Simulation summary

MoWN2 (space group P4/mmm); SevenNet-l3i5 (machine-learned potential); unit-cell volume: 41.74 Å³; number of formula units Z: 1
rock-salt CoO (space group Fm-3m); r²SCAN+rVV10; cell volume V: 74.96 Å³; number of formula units Z: 4
CsRb2TaTe4 (space group I-42m); r²SCAN; unit cell volume: 728.1 Å³; number of atoms in the cell: 16
Mg2Ir3Sn (space group P-3m1); r²SCAN; cell volume V (Z = 1): 91.98 Å³; volume per atom: 15.33 Å³